First-principles data

With r2SCAN, we obtain for NaDyS2 (R-3m) an electron mass m* in the basal (ab) plane of 0.48 m_e and a m_e* along c of 0.72 m_e.
Calculations on NiTi2O5 (Cmcm) (at 300 K) with r2SCAN+U yield a 3rd-order/2nd-order force ratio in percent for thermal displacements with classical statistics of 14, a 4ph percentage of the scattering rate of heat-carrying modes of 7 and a percentage contribution of tunneling to thermal conductivity of 8.
Calculations on iridium on the platinum site in Ag3Pt (Pm-3m, no. 221) (on 1 of 8 sublattice sites) with r2SCAN yield an a of 4.049 Å, an average of the 12 shortest interatomic distances from the doping site of 2.852 Å and a relative variation of the volume per atom of -0.190 %.
With r2SCAN, we obtain for the (001) surface of BaAuSn3 (I4mm) (ending in half a plane of Ba over Sn and, on the other side, ending in half a plane of Ba over Au) a γ_avg of 0.70 J/m2 and a directionally averaged mean tensile surface stress f of 0.0 N/m.